RuCoCu2Al6 [P3m1] was studied in PBEsol, where its unit-cell volume (10 atoms) equals 144.6 Å³ and its volume per atom equals 14.46 Å³.
Within r2SCAN, NaSi2BO6 [C2/c] is found to have a cell volume (Z = 4) of 445.6 Å³ and a volume per atom of 11.14 Å³.
Within SCAN, Hf$_3$TiN$_4$ [P4/mmm] is found to have a volume of the unit cell of 87.82 Å³ and a number of formula units Z of 1.
Within r2SCAN, NaCdInI$_2$Br$_2$ [Pnma] is found to have a unit cell volume (28 atoms) of 938.0 Å³ and a volume per atom of 33.50 Å³.
Within r2SCAN, NaCuFe$_2$Se$_4$ [Cm] is found to have a unit cell volume (16 atoms) of 397.6 Å³ and a volume per atom of 24.85 Å³.
CaLaPTe [R3m] was studied in r2SCAN, where its volume of the conventional unit cell (hexagonal axes, 12 atoms) equals 361.8 Å³.
ZrNb3S6 [P6322] was studied in r2SCAN, where its conventional cell volume equals 383.6 Å³, its number of atoms in the cell equals 20 and its volume per atom equals 19.18 Å³.
Within r2SCAN, antiperovskite Ti$_3$InN is found to have a unit cell volume (Z = 1) of 73.75 Å³.
Nb$_2$Co$_2$GaSb [I-42d] was studied in r2SCAN, where its unit-cell volume (24 atoms) equals 392.6 Å³.
LaSc$_2$O$_4$ [Cmcm] was studied in r2SCAN, where its unit cell volume (28 atoms) equals 356.4 Å³ and its volume per atom equals 12.73 Å³.
SrAgAs [P63/mmc] was studied in PBE+D3(BJ), where its unit cell volume (Z = 2) equals 145.3 Å³.
Ta$_4$Cr$_3$RuN$_4$ [I4mm] was studied in PBEsol, where its unit cell volume (24 atoms) equals 265.9 Å³.